monoclinic ZnIn2TeSe3 (No. 8) | PBE+D3(BJ) | cell volume V (14 atoms) 406.6 Å³ | volume per atom 29.04 Å³
hexagonal U3Si (No. 194) | r²SCAN | unit cell volume 152.5 Å³ | number of formula units Z 2
tetragonal ZnP4 (No. 92) | MACE-MPA-0 (machine-learned potential) | unit cell volume 365.0 Å³ | number of atoms in the cell 20 | volume per atom 18.25 Å³
orthorhombic Cu2BeSiTe4 (No. 31) | r2SCAN+rVV10 | unit cell volume 395.5 Å³ | number of formula units Z 2